crystal & space group & functional & crystallographic density D$_{x}$ [g/cm3] & E$_{hull}$ (compound itself excluded from the hull) [meV/atom] & cohesive energy of the solid [eV/atom] \\
\hline
CsCrBrCl2 & Cc & r2SCAN+rVV10 & 3.99 & 7 & 3.47 \\
Cs$_{2}$CrI$_{4}$ & Cmce & r2SCAN+rVV10 & 4.46 & 6 & 2.88 \\